{"compound": "NiPt2Cu3", "space_group": "Pmmm", "method": "EAM (force field)", "unit cell volume [Å³]": 73.03, "number of atoms in the cell": 6, "volume per atom [Å³]": 12.17}
{"compound": "Y2Hf2Co3", "space_group": "R-3m", "method": "SevenNet-0 (machine-learned potential)", "remark": "doubtful: it relaxed to a cell whose proportions differ from the given one's by over 8%", "cell volume V (hexagonal axes, Z = 3) [Å³]": 428.8}
{"compound": "GaSbO4", "space_group": "F-43m", "method": "MACE-MPA-0 (machine-learned potential)", "conventional cell volume (24 atoms) [Å³]": 630.9, "volume per atom [Å³]": 26.29}
{"compound": "HoTh2Si2", "space_group": "P4/mbm", "method": "DFT (r2SCAN)", "volume of the conventional unit cell (Z = 2) [Å³]": 250.3}
{"compound": "NaNbS3", "space_group": "Pna21", "method": "r2SCAN+rVV10", "unit-cell volume (Z = 4) [Å³]": 408.6}
{"compound": "GeSi3", "space_group": "P-6m2", "method": "rMS-RPBEl", "unit cell volume [Å³]": 167.6, "number of formula units Z": 2, "volume per atom [Å³]": 20.95}
{"compound": "Li2SO4·H2O", "space_group": "P2_1", "method": "DFT (PBE)", "unit cell volume [Å³]": 216.4, "number of atoms in the cell": 20}
{"compound": "Ba2LaTaO6", "space_group": "P2_1/c", "method": "DFT (r2SCAN)", "unit cell volume [Å³]": 323.8, "number of formula units Z": 2}
{"compound": "L12 ScRh3", "method": "DFT (r2SCAN)", "cell volume [Å³]": 59.16, "number of formula units Z": 1, "volume per atom [Å³]": 14.79}
{"compound": "FeIrO4", "space_group": "I4_1md", "method": "r2SCANh", "cell volume [Å³]": 250.6, "number of atoms in the cell": 24}
{"compound": "MoWPt4", "space_group": "Pmmn", "method": "PET-OMat-S (machine-learned potential)", "volume of the unit cell [Å³]": 184.9, "number of formula units Z": 2, "volume per atom [Å³]": 15.41}
{"compound": "Sr3AlAs3", "space_group": "Cmce", "method": "DFT (r2SCAN)", "cell volume V (56 atoms) [Å³]": 1612}
{"compound": "β-Ge3N4", "method": "vdW-DF-cx", "unit-cell volume (14 atoms) [Å³]": 174.0, "volume per atom [Å³]": 12.43}
{"compound": "ZnV2Se4", "space_group": "I41/amd", "method": "DFT (r2SCAN)", "volume of the conventional unit cell (28 atoms) [Å³]": 591.4}
{"compound": "PtCuPS2", "space_group": "Cmc2_1", "method": "DFT (r2SCAN)", "cell volume (Z = 4) [Å³]": 331.8}
{"compound": "HfNb", "space_group": "P21/m", "method": "PET-OMat-S (machine-learned potential)", "unit-cell volume [Å³]": 80.92, "number of formula units Z": 2, "volume per atom [Å³]": 20.23}